SevenNet-0 (machine-learned potential) run on Ag2AcBSeS3 (P1, No. 1) finished: volume of the unit cell = 168.1 Å³, number of formula units Z = 1
r2SCAN meta-GGA run on GaPt6Y (P4/mmm, No. 123) finished: volume of the unit cell = 128.7 Å³, number of formula units Z = 1, volume per atom = 16.09 Å³
BEEF-vdW run on ZrTeHCl (R3m) finished: volume of the unit cell (hexagonal axes, Z = 3) = 258.2 Å³
r2SCAN meta-GGA run on Ru3V2Ge (Cmmm, No. 65) finished: volume of the unit cell (Z = 4) = 322.1 Å³
SevenNet-l3i5 (machine-learned potential) run on ScAl3O6 (Pm) finished: volume of the unit cell = 150.2 Å³, number of formula units Z = 1, volume per atom = 15.02 Å³
BEEF-vdW run on Cd2MgSSe2 (P3m1, No. 156) finished: volume of the unit cell = 133.3 Å³, number of atoms in the cell = 6
r2SCAN+rVV10 run on SrZrO3 (Cmcm) finished: volume of the unit cell = 552.4 Å³, number of atoms in the cell = 40
HSE06 hybrid DFT run on Ca4AsI5 (C2/m, No. 12) finished: volume of the unit cell (Z = 2) = 747.2 Å³